{"compound": "Nb₁₂Ga₃Ge", "space_group": "Pmmm", "method": "DFT-r2SCAN", "conventional cell volume [Å³]": 274.4, "number of atoms in the cell": 16}
{"compound": "Li₂Ti₃O₆", "space_group": "Fddd", "method": "DFT-r2SCAN", "conventional cell volume (Z = 8) [Å³]": 830.7}
{"compound": "CsLuF₄", "space_group": "Cmcm", "method": "DFT-r2SCAN", "conventional cell volume (Z = 4) [Å³]": 509.5}
{"compound": "BeCo₂O₄", "space_group": "Pnma", "method": "DFT-HSE06", "conventional cell volume [Å³]": 224.6, "number of atoms in the cell": 28}
{"compound": "KZnH3", "space_group": "Pm-3m", "method": "DFT-r2SCAN", "conventional cell volume (5 atoms) [Å³]": 55.50}
{"compound": "SiGeS₃Se", "space_group": "P1", "method": "rVV10", "remark": "doubtful: it relaxed to a cell whose proportions differ from the given one's by over 8%", "conventional cell volume [Å³]": 157.0, "number of formula units Z": 1}
{"compound": "Ti₂OsAl", "space_group": "Fm3̄m", "method": "DFT-r2SCAN", "conventional cell volume (16 atoms) [Å³]": 242.1}
{"compound": "Li₂GaAlTe₄", "space_group": "I4̄", "method": "DFT-HSE06", "conventional cell volume (16 atoms) [Å³]": 480.6}
{"compound": "Pt₆AuMn", "space_group": "Fm3̄m", "method": "DFT-r2SCAN", "remark": "not the ground state", "conventional cell volume [Å³]": 494.7, "number of formula units Z": 4}
{"compound": "TiMo₃B₄", "space_group": "Amm2", "method": "DFT-r2SCAN", "conventional cell volume [Å³]": 164.2, "number of formula units Z": 2}
{"compound": "NbNS", "space_group": "P21/m", "method": "r²SCAN+rVV10", "conventional cell volume (Z = 2) [Å³]": 103.7, "volume per atom [Å³]": 17.29}
{"compound": "K₂HCl", "space_group": "P4/mbm", "method": "DFT-PBE", "conventional cell volume [Å³]": 207.2, "number of atoms in the cell": 8, "volume per atom [Å³]": 25.90}
{"compound": "Ca₂PdNiAs₄", "space_group": "Pm", "method": "MACE-MPA-0 (machine-learned potential)", "conventional cell volume (8 atoms) [Å³]": 160.6}
{"compound": "Ag₂Ni₃As", "space_group": "R3̄m", "method": "MACE-MPA-0 (machine-learned potential)", "conventional cell volume (hexagonal axes) [Å³]": 249.8, "number of atoms in the cell": 18}
{"compound": "Rb₂WNF₅", "space_group": "Cm", "method": "DFT-r2SCAN", "conventional cell volume [Å³]": 307.6, "number of atoms in the cell": 18}
{"compound": "TaFeAs", "space_group": "P6̄2m", "method": "DFT-HSE06", "remark": "doubtful: the cell isn't fully relaxed", "conventional cell volume [Å³]": 131.4, "number of atoms in the cell": 9}
{"compound": "Rb₂AgIrBr₆", "space_group": "I4/m", "method": "HSEsol", "conventional cell volume [Å³]": 577.6, "number of atoms in the cell": 20}
{"compound": "Ge₇S₂SeTe₄", "space_group": "R3m", "method": "r²SCANh", "conventional cell volume (hexagonal axes, 42 atoms) [Å³]": 1066}
{"compound": "Sc2InN3", "space_group": "P-3m1", "method": "DFT-PBEsol", "conventional cell volume (6 atoms) [Å³]": 69.93, "volume per atom [Å³]": 11.65}
{"compound": "Mg2Y2Cu", "space_group": "Ibam", "method": "DFT-PBEsol", "conventional cell volume (20 atoms) [Å³]": 466.5}
{"compound": "Al₂InN₃", "space_group": "P3̄m1", "method": "DFT-PBEsol", "conventional cell volume (6 atoms) [Å³]": 58.23}
{"compound": "RbHgBiBr3Cl3", "space_group": "P1", "method": "MACE-MPA-0 (machine-learned potential)", "conventional cell volume [Å³]": 352.4, "number of formula units Z": 1, "volume per atom [Å³]": 39.15}
{"compound": "FeHfTa4O13", "space_group": "Amm2", "method": "DFT-PBE", "conventional cell volume [Å³]": 520.6, "number of atoms in the cell": 38}
{"compound": "GdB₄", "space_group": "P4/mbm", "method": "DFT-r2SCAN", "conventional cell volume [Å³]": 206.0, "number of formula units Z": 4}
{"compound": "Zn₁₅GeS₁₆", "space_group": "I4̄3m", "method": "DFT-r2SCAN", "conventional cell volume [Å³]": 1281, "number of atoms in the cell": 64}
{"compound": "Ba₄MnSn₃O₁₂", "space_group": "Im3̄m", "method": "r²SCAN+U", "conventional cell volume [Å³]": 542.0, "number of atoms in the cell": 40, "volume per atom [Å³]": 13.55}
{"compound": "NdAsSe", "space_group": "Imm2", "method": "r²SCAN+rVV10", "conventional cell volume [Å³]": 289.6, "number of formula units Z": 4}
{"compound": "PtIBr", "space_group": "Pc", "method": "r²SCAN+D4", "conventional cell volume [Å³]": 174.4, "number of atoms in the cell": 6, "volume per atom [Å³]": 29.07}
{"compound": "MnSn2", "space_group": "I4/mcm", "method": "DFT-r2SCAN", "conventional cell volume [Å³]": 252.8, "number of atoms in the cell": 12}
{"compound": "TiMoN2", "space_group": "P-6m2", "method": "PET-MAD-S 1.6 (machine-learned potential)", "conventional cell volume [Å³]": 38.44, "number of atoms in the cell": 4}
{"compound": "KSbO₃", "space_group": "R3̄", "method": "MACE-MPA-0 (machine-learned potential)", "conventional cell volume (hexagonal axes) [Å³]": 479.8, "number of atoms in the cell": 30}
{"compound": "Mn(C₄H₄N₈)(OH)₂·4H₂O", "space_group": "P1̄", "method": "r²SCAN+rVV10", "conventional cell volume (Z = 1) [Å³]": 284.1, "volume per atom [Å³]": 8.610}